First-principles data

HSE06 with spin-orbit coupling where it matters, at 300 K gives orthorhombic sodium tantalate [Pnma] (carriers: electrons) a density-of-states mass of the electrons in HSE06 of 0.65 mₑ.

HSE06 with spin-orbit coupling where it matters, at 300 K predicts that MgGa2SiN4 [Pmn2_1] has a density-of-states mass of the electrons in HSE06 of 0.28 mₑ.

HSE06 with spin-orbit coupling where it matters, at 300 K gives Y2ZnAlSiAsO2 [R3m] a density-of-states mass of the electrons in HSE06 of 1.05 mₑ.

HSE06 with spin-orbit coupling where it matters, at 300 K predicts that Al2Si5C5N2 [R3m] has a density-of-states mass of the electrons in HSE06 of 0.87 mₑ.

HSE06 with spin-orbit coupling where it matters, at 300 K predicts that Zr2OS3 [P21/m] has a density-of-states mass of the electrons in HSE06 of 3.15 mₑ.